Calculated properties

When PrHI2 [R3m] is calculated with r2SCAN meta-GGA, the atomic volume is 30.6 Å3/atom. When Sn2TeS6 [P-31m] is calculated with r²SCAN + spin-orbit coupling (remark: The undoped crystal's own electrons and holes change the coefficient by 10 μV/K or more up to 10¹⁸ per cm³ at 900 K, and the second set's often at heavier doping and lower temperature too. Those values hang on the gap, and on giving electrons and holes the same relaxation time. r2SCAN usually makes a gap too narrow. HSE06 gives these bands a gap of 1.36 eV), the intrinsic Seebeck coefficient at 600 K with DOS scattering is -69 uV/K and the intrinsic Seebeck coefficient at 900 K with DOS scattering is -27 uV/K. We ran r²SCAN+rVV10 on K3Ag2Cl6 [I4/mmm] and found that its daylight transmittance of a 10 nm film is 91 %, its width of the energy range where the principal components of Re ε differ in sign is 1.09 eV and its mean ε2 over 800–2500 nm (interband only, no Drude term) is 0.68. We ran r²SCAN+U on post-perovskite Fe2O3 [Cmcm] (remark: has imaginary modes) and found that its wavenumber of the most imaginary phonon mode is -91 1/cm and its frequency of the highest phonon mode is 653 1/cm.